DFT results

[r2SCAN+rVV10] C12H18ClNO2 (P2_1): nitrogen electric field gradient (V_zz) = 2.45 ×10²¹ V/m², (V_xx − V_yy)/V_zz at the N site = 0.08, absolute value of the nuclear quadrupole coupling constant of nitrogen = 1.21 MHz, max. NQR freq. (N) = 0.931 MHz, chlorine electric field gradient (V_zz) = -3.06 ×10²¹ V/m², (V_xx − V_yy)/V_zz at the Cl site = 0.56
[r2SCAN+rVV10] P63/mmc Co(0001) on P42/nmc ZrO2(101): shortest nearest-neighbour distance across the interface = 2.04 angstrom, interface dipole = 0.556 eV
[DFT-r2SCAN] Cu4SBr3 (Pmn2_1): mean atomic volume = 21 Å³/atom
[BLYP] cubic boron monophosphide, -1.2% axial strain in the [001] direction: strain-induced change in total energy = 1.716 meV atom⁻¹, longitudinal stress in uniaxial tension (+) or compression (−) = -3.712 GPa
[HSE06 + SOC] Na6Be8O11 (P-1), holes: Seebeck coefficient α for a doping density of 1e+18/cm³ at 600 K = 792 μV/K, Seebeck coefficient α for a doping density of 1e+19/cm³ at 600 K = 594 μV/K, Seebeck coefficient α for a doping density of 1e+20/cm³ at 600 K = 396 μV/K, Seebeck coefficient α for a doping density of 1e+21/cm³ at 600 K = 198 μV/K
[DFT-PBEsol] Mg3AuZn2 (P4/mmm): lowest optical phonon frequency at Γ (imaginary shown as negative) = 74.94 cm^-1
[DFT-PBEsol] Au2AgIn (I-4m2): bulk modulus = 128 GPa
[r2SCAN+U] ZnInMoO4 (Imma): highest lattice vibrational frequency = 633 cm^-1, maximum ω_LO(Γ) = 613 cm^-1, average phonon frequency = 335 cm^-1, Θ_D from the first moment of the phonon DOS = 643 K, largest phonon DOS gap = 32 cm^-1, phonon zero-point energy E_ZP = 62.3 meV atom⁻¹
[DFT-r2SCAN] SnP2O7 (Pa-3): average Sn Bader charge = 2.87 e, average P Bader charge = 3.95 e, average O Bader charge = -1.54 e
[r2SCAN + SOC] CuCd2GaS4 (Cm) (remark: The undoped crystal's own electrons and holes change the coefficient by 10 μV/K or more up to 10¹⁸ per cm³ at 300 K, up to 10¹⁹ at 600 K and up to 10²⁰ at 900 K, and the second set's often at heavier doping and lower temperature too. Those values, of which some even have their sign reversed, hang on the gap, and on giving electrons and holes the same relaxation time. r2SCAN usually makes a gap too narrow. HSE06 gives these bands a gap of 1.13 eV): undoped Seebeck coefficient along the third-best conducting direction at 300 K = -475 μV/K, undoped Seebeck coefficient along the third-best conducting direction at 600 K = -254 μV/K, undoped Seebeck coefficient along the third-best conducting direction at 900 K = -180 μV/K
[r2SCAN+rVV10 shifted to the HSE06 gap] RbKMg2Sb2 (P4mm): calculated optical absorption onset relative to E_g = 0.29 eV, energy at which direct absorption first reaches 10 per micrometre = 2.81 eV, α_dir(589 nm) = 1.5 per μm, limiting efficiency of a 0.5-micrometre-thick solar cell based on the direct absorption spectrum = 18.0 %
[DFT-r2SCAN] SrCuIn4 (Cmcm): Cu 3d electron count per atom (filled states) = 9.7, centroid of the occupied Cu 3d PDOS (E_F = 0) = -3.46 eV, In 5s electron count per atom (filled states) = 1.3, centroid of the occupied In 5s PDOS (E_F = 0) = -5.37 eV, In 5p electron count per atom (filled states) = 2.2, centroid of the occupied In 5p PDOS (E_F = 0) = -2.98 eV
[AM05] TiAlB4 (P6/mmm), periodic 2/2 multilayer: ΔE_f = -0.6 eV per atom
[DFT-r2SCAN] Er2O2Se (P-3m1), (10-10) surface, ending in half a plane of Se over ErO (remark: 4f levels left out): isotropic surface stress f (tensile positive) = -0.1 N/m
[DFT-r2SCAN] Mg2Zn11 (Pm-3) (remark: metallic, and in good metals electrons carry most of the heat): ratio of bulk to shear moduli (K/G) = 1.80, speed of longitudinal sound waves = 4.74 km s⁻¹, transverse sound velocity = 2.68 km s⁻¹, average sound velocity = 2.98 km s⁻¹, Debye temperature = 358 K, glass limit of κ_lat = 0.92 W/m·K
[DFT-r2SCAN] BaZn4 (I4/mmm): Ba 5p electron count per atom (filled states) = 6.0, centroid of the occupied Ba 5p PDOS (E_F = 0) = -13.62 eV, Zn 3d electron count per atom (filled states) = 10, centroid of the occupied Zn 3d PDOS (E_F = 0) = -7.37 eV
[r2SCAN+U+rVV10] RbCdVBr6 (C2): electron DOS effective mass = 9.2 m_0, conduction band effective density of states N_c at 300 K = 7e+20 cm^-3, energy separation to the next conduction band of the same spin = 1.20 eV, hole effective mass = 17 m_0, m*_DOS,h = 10 m_0, N_v at 300 K = 8.3e+20 cm^-3
[DFT-r2SCAN] ZrRh2 (Pnma): mean atomic volume = 16 Å³/atom
[DFT-r2SCAN] rubidium molybdenyl iodate (Pna2_1): C11 = 50.7 GPa, C12 = 18.5 GPa, C13 = 17.4 GPa, C22 = 68.6 GPa, C23 = 21.5 GPa, C33 = 95.3 GPa
[r2SCAN+U+rVV10] Rb3Ag2NiCl8 (P-3m1): degree of spin polarization of the current = 100 %
[r2SCAN+rVV10] WC(10-10)/BeAl2O4(100) stack: shortest nearest-neighbour distance across the interface = 1.97 angstrom, interface dipole = 0.967 eV
[r2SCAN shifted to the HSE06 gap] ZnNbF6 (C2/m): calculated optical absorption onset relative to E_g = 0.06 eV, energy at which direct absorption first reaches 10 per micrometre = 7.84 eV, α_dir(589 nm) = 0.00 per μm, limiting efficiency of a 0.5-micrometre-thick solar cell based on the direct absorption spectrum = 4.3 %
[DFT-PBEsol] InGaAlN3 (P6_3mc): lowest optical phonon frequency at Γ (imaginary shown as negative) = 54.65 cm^-1
[DFT-r2SCAN] ScZrCo2Si2 (P2_1/m): crystal density = 5.83 g/cm3, decomposition energy ΔE_d (compound minus competing phases) = -4 meV atom⁻¹, cohesive energy E_c = 5.56 eV per atom, Fermi-level density of states = 0.23 per eV per atom